Calculations on Ti3MnB4 [Pmmm] with r2SCAN meta-GGA yield an atomic volume of 10 A^3/atom.
Calculations on AgAu7In2Bi2 [C2/m] with r2SCAN meta-GGA yield an imaginary part of the interband dielectric function at 0.5 eV of 158, an imaginary part of the interband dielectric function at 0.75 eV of 91, an imaginary part of the interband dielectric function at 1 eV of 54, an imaginary part of the interband dielectric function at 1.25 eV of 39, an imaginary part of the interband dielectric function at 1.5 eV of 26 and an imaginary part of the interband dielectric function at 2 eV of 13.